First-principles data

lanthanum cobalt germanide LaCoGe3 (#107)
functional: GGA-PBE
unit cell volume: 189.3 Å³
number of formula units Z: 2
volume per atom: 18.93 Å³

barium lutetium lithium telluride BaLuLiTe3 (#11)
functional: HSE
unit cell volume: 396.7 Å³
number of formula units Z: 2

MgLuBC2 (#119)
functional: r²SCAN
unit cell volume (10 atoms): 169.3 Å³

Ni3P (I-4)
functional: r²SCAN
unit cell volume (32 atoms): 340.2 Å³

chalcopyrite MgSiAs2 (I-42d)
functional: r²SCAN
unit cell volume (Z = 4): 373.9 Å³
volume per atom: 23.37 Å³

cesium mercury cadmium telluride Cs4HgCdTe2 (#166)
functional: GGA-PBE
unit cell volume (hexagonal axes): 1143 Å³
number of formula units Z: 3

ScAu4As2 (P42/mnm)
functional: r²SCAN
unit cell volume (14 atoms): 268.8 Å³
volume per atom: 19.20 Å³

BeCdSSe (Pmm2)
functional: PET-OMAD-S (machine-learned potential)
unit cell volume (4 atoms): 81.52 Å³

AlGaIn6N6As2 (Cm)
functional: r²SCAN
unit cell volume (32 atoms): 539.1 Å³
volume per atom: 16.85 Å³

VNi5 (P-1)
functional: GGA-PBEsol
unit cell volume (Z = 1): 63.67 Å³
volume per atom: 10.61 Å³

scandium indium gallium nitride Sc2InGaN4 (#46)
functional: r²SCAN
unit cell volume: 447.9 Å³
number of formula units Z: 4

potassium magnesium arsenide KMgAs (#129)
functional: PW91
unit cell volume (6 atoms): 165.6 Å³

titanium thallium tin carbide Ti6TlSnC2 (#225)
functional: DFT-LDA
unit cell volume: 577.5 Å³
number of formula units Z: 4

Tl2MnSnTe4 (I-42m)
functional: r²SCAN
unit cell volume: 533.0 Å³
number of formula units Z: 2

indium silver oxide InAgO (#67)
functional: GGA-PBEsol
unit cell volume (Z = 4): 215.0 Å³

tungsten oxytrichloride (WOCl3) (#2)
functional: r²SCAN+rVV10
unit cell volume: 218.5 Å³
number of atoms in the cell: 10

HgZn4Te5 (I-4m2)
functional: DFT-LDA
unit cell volume: 571.6 Å³
number of formula units Z: 2
volume per atom: 28.58 Å³

LiC (Immm)
functional: PBE+D3(BJ)
unit cell volume: 90.06 Å³
number of atoms in the cell: 8

RbCuF3 (C2/c)
functional: r²SCAN
unit cell volume (20 atoms): 329.2 Å³
volume per atom: 16.46 Å³

lanthanum cobalt germanide LaCoGe (#109)
functional: HISS
remark: doubtful: it relaxed to a cell whose proportions differ from the given one's by over 8%
unit cell volume (Z = 4): 255.3 Å³

In2Al3P5 (Imm2)
functional: r²SCAN
unit cell volume (20 atoms): 449.2 Å³

LiUOsO6 (R3)
functional: r²SCAN
unit cell volume (hexagonal axes): 335.1 Å³
number of formula units Z: 3

manganese gallium nitride MnGaN2 (#122)
functional: r²SCAN
unit cell volume: 183.4 Å³
number of formula units Z: 4

ordered KTa0.5Nb0.5O3 (#146)
functional: r²SCAN
unit cell volume (hexagonal axes, 30 atoms): 456.0 Å³